Simulation summary

r2SCAN gives Sr3Al2N4 (Pnna) (at 600 K) a κ-weighted median phonon group velocity for transport along the least conductive direction of 2.3 km s⁻¹ and a median relaxation time of heat-carrying phonons along the lowest-κ direction of 4.4 ps.

r2SCAN gives ordered LaCuGe₀.₅Si₀.₅ (#187) a partial DOS of La 5d states at E_F per eV and La atom of 0.45, a partial DOS of La 4f states at E_F per eV and La atom of 0.024, a partial DOS of Cu 3d states at E_F per eV and Cu atom of 0.048, a partial DOS of Ge 4s states at E_F per eV and Ge atom of 0.002, a partial DOS of Ge 4p states at E_F per eV and Ge atom of 0.14 and a partial DOS of Si 3p states at E_F per eV and Si atom of 0.11.

HSE06 predicts that YbMnSi₂O₇ (#5) has a maximum absolute local magnetic moment on Mn (atomic-sphere integration) of 3.35 Bohr magnetons and a maximum absolute local magnetic moment on Yb (atomic-sphere integration) of 0.99 Bohr magnetons.

r2SCAN+rVV10 gives UCl3·6H2O (P2/c) a volume magnetization μ_0M of 0.14 T.

r2SCAN predicts that Sr₂Pd₄PtGe₃ (#115) has a ρλ figure of merit along the worst transport axis of 22.0 ×10⁻¹⁶ Ω m².

PET-MAD-S 1.6 (machine-learned potential) predicts that ordered GaSb₀.₂₅As₀.₇₅ (#215) has a mean atomic volume of 24.3 A^3/atom.

r2SCAN predicts that SrGeTeO6 (P-31c) has an electric field gradient V_zz at Sr of -5.90 ×10²¹ V/m², a η_Q(Sr) of 0.00, an unsigned quadrupole coupling constant (QCC) of Sr of 43.5 MHz, a Sr NQR frequency ν_NQR (highest line) of 7.26 MHz, an electric field gradient V_zz at Ge of 1.16 ×10²¹ V/m² and a η_Q(Ge) of 0.00.

r2SCAN gives YScCF₂ (#156) a frequency of the strongest IR mode of 394 cm⁻¹, a maximum IR mode intensity of 2728 km/mol, a total integrated IR intensity of 5979 km/mol and a highest longitudinal-optic (LO) polar mode frequency of 628 cm⁻¹.

the Bethe-Salpeter equation (on r2SCAN's bands) predicts that LuCuW₂O₈ (#13) has a Bethe-Salpeter binding energy E_b of the first singlet exciton of 0.424 eV, an E(S_1) − E(T_1) of 112.8 meV, an oscillator strength of the first bright exciton along its strongest polarization direction of 1.94 per nm³, a total oscillator strength density of the lowest-lying bright exciton of 0.65 per nm³, a splitting between the lowest singlet and the first non-dark singlet of 54 meV and an energy separation from S_1 to the first bright excitonic state of 54 meV.

r2SCAN gives ordered HgS₀.₂₅Se₀.₂₅Te₀.₅ (#121) a lattice constant a of 6.328 Å, a unit-cell parameter c of 12.59 Å, a density of 7.699 g/cm^3 and an avg. NN distance r_NN of 2.671 Å.

r2SCAN gives the (301) face of Mn₄Rh₃Pt (#123) an E_surf of 2.12 J m-2.

r2SCAN + spin-orbit coupling gives p-type transport in SrNb₂O₃(PO₄)₂ (#166) a max. power factor/τ (T = 300 K) of 22 ×10¹⁰ W/(m K² s), a max. power factor/τ (T = 600 K) of 21 ×10¹⁰ W/(m K² s) and a max. power factor/τ (T = 900 K) of 21 ×10¹⁰ W/(m K² s).

r2SCAN+rVV10 with HSE06 band edges predicts that Ni(001)/LiYF₄(112) has an n-type barrier height of 4.04 eV.

HISS+SOC predicts that the (110) surface of Tl4InBr5 (I4/m) (7.3 Å film) has a surface ionization potential (IP) of 5.70 eV.

r2SCAN predicts that Ti₄MnCo₃ (#123) has a DOS(E_F) of 0.46 per eV per atom.

LDA predicts that In₃AsS₃ (#8) (remark: doubtful: it includes the strain energy of another functional's geometry) has a ΔH_f of -0.45 eV/atom.

r2SCAN+rVV10 gives CsZnIn₂Cl₅ (#140) an electric field gradient V_zz at Cs of -0.87 ×10²¹ V/m², a η_Q(Cs) of 0.00, an unsigned quadrupole coupling constant (QCC) of Cs of 0.072 MHz, a Cs NQR frequency ν_NQR (highest line) of 0.015 MHz, an electric field gradient V_zz at Zn of -1.51 ×10²¹ V/m² and a η_Q(Zn) of 0.00.

r2SCAN+rVV10 predicts that RbYMgTe₃ (#63) has a pressure coefficient of the band gap dE_g/dP of -108 meV/GPa, a calculated hydrostatic deformation potential of the gap (dE_g/dlnV) of 2.22 eV, a calculated direct-gap volume deformation potential a_V of 1.31 eV and an inverse volume compressibility of 20.5 GPa.

r2SCAN+rVV10 gives PtP2S6 (C2) (at 600 K) an a-axis lattice thermal conductivity of 7.3 W/(m·K), a κ_lat (b axis) of 7.1 W/(m·K) and a lattice thermal conductivity along the c axis of 1.7 W/(m·K).

r2SCAN+U predicts that UNbO5 (P2221) has a mean atomic volume of 14.2 A^3/atom.

r2SCAN+U+rVV10 gives CsBiCo₂Cl₈ (#148) a ΔE_hull of 55 meV atom⁻¹, a density of 3.73 g/cm^3 and a formation energy E_f calculated with spin–orbit coupling (SOC) of -1.239 eV/atom.

r2SCAN predicts that AlRu₇ (#225) has an electronic DOS in a window of about ±0.2 eV centered on the Fermi energy of 1.122 states/eV per atom.

AM05 gives Pt₆Al₅In₃Si (#146) an electronic DOS in a window of about ±0.4 eV centered on the Fermi energy of 0.194 states/eV per atom and a mixing energy relative to Pt₆In₈Si and Pt₆Al₈Si in the R3̄ structure of 44.21 meV atom⁻¹.

r2SCAN gives CsNaTiF6 (Pbcm) a ΔE_hull of 0.0 meV atom⁻¹, an E_coh of 4.81 eV/atom and a density of 3.53 g/cm^3.